{"formula": "tetragonal intermetallic FeIr2", "sg": "I4/mmm", "xc": "r²SCAN", "average net Bader charge per Fe atom [e]": 0.72, "average net Bader charge per Ir atom [e]": -0.36}